KMoO₃(IO₃) in P2₁/c, #14
functional: r2SCAN meta-GGA
electronic permittivity: 3.61
ionic permittivity: 8.51
refractive index: 1.90
birefringence: 0.295
reflectance below the gap: 0.096
electronic polarisability: 15.6 Å³ per formula unit